Ba₃Hf₂ZrO₉ (space group P3̄m1, no. 164) by DFT-HSE06 -> net moment per formula unit 0.00 μB
Ba₂(CN₂)Br₂ (space group C2/m, no. 12) by rev-vdW-DF2 -> net moment per formula unit 0.00 μB
ThRhSi (space group P6₃/mmc, no. 194) by DFT-r2SCAN -> net moment per formula unit 0.00 μB
Pb₃Fe₂F₁₂ (space group P1̄, no. 2) by r²SCAN+U -> net moment per formula unit 0.00 μB
InSbTe (space group P-3m1) by r²SCAN+rVV10 -> net moment per formula unit 0.00 μB
YBiSnO₆ (space group P4₂nm, no. 102) by r²SCAN+rVV10 -> net moment per formula unit 0.00 μB
Bi₇AlGeSi₇O₂₈ (space group P1, no. 1) by B3LYP -> net moment per formula unit 0.00 μB
CuCrO4 (space group P-1) by r²SCAN+U -> net moment per formula unit 0.00 μB